Calculated properties

compound & space group & functional & remark & c-axis phonon thermal conductivity κ$_{ph}$ at T = 300 K [W m⁻¹ K⁻¹] \\
\hline
GaAl$_2$N$_3$ & I4/mmm & DFT (r2SCAN) & doubtful & 21.47 \\